C4N5Se3 in P-1, triclinic ((001) in-plane biaxial strain of +2%) was studied in MS1 (remark: doubtful: the average over energy may be far from the value at the Fermi level itself, and can even change the other way), where its mean density of states in a window of roughly ±0.4 eV centred on EF equals 0.194 states/eV per atom.
Within r²SCAN, AuGe2Hf in P4/nmm, tetragonal is found to have an ε2^inter(3 eV) of 17 and an ε2^inter(5 eV) of 9.5.
Within HSE, MgTe2Zr in P6_3/mmc, hexagonal is found to have a calculated minimum direct energy gap of 0.651 eV.
Within r²SCAN, Mn3N2Zn in P6_3/mmc, hexagonal is found to have a logarithmic derivative of the magnetic moment with respect to volume of 0.78 and a bulk modulus of 119 GPa.
Within r²SCAN+rVV10, CaCeRb2Se4 in P2/m, monoclinic is found to have a minimum cerium–selenium bond distance d_min of 2.83 angstrom, a minimum calcium–selenium bond distance d_min of 2.97 angstrom and a minimum rubidium–selenium bond distance d_min of 3.37 angstrom.
Within r²SCAN, Ca3N3Re in Cmcm, orthorhombic is found to have a formation energy of -1.00 eV atom⁻¹.
Substitutional Li on the Mg site in normal spinel Mg2O4Ti in Fd-3m, cubic was studied in r²SCAN with HSE06 band edges (remark: further charges may be stable), where its no-phonon line energy for electron trapping by the defect in charge state 0 equals 4.99 eV, its E_rel (e⁻ capture at q = 0) equals 1.07 eV, its mean phonon energy ħω for electron capture at q = 0 equals 73 meV, its S (Huang–Rhys, lower bound) for e⁻ capture at q = 0 equals 14.7, its classical barrier for electron capture by multiphonon emission at a center of charge 0 equals 3.60 eV and its PL peak position for radiative electron capture by the 0 charge state equals 3.92 eV.
CsPo2Sc in P6_3/mmc, hexagonal was studied in r²SCAN+rVV10 shifted to the HSE06 gap, where its calculated absorption onset relative to the band gap equals 0.52 eV, its photon energy at which the direct absorption coefficient reaches 10 μm⁻¹ equals 1.95 eV, its α at 589 nm (direct transitions only) equals 15 per μm and its theoretical maximum power conversion efficiency of a 0.5 μm thick solar cell from direct absorption equals 17.2 %.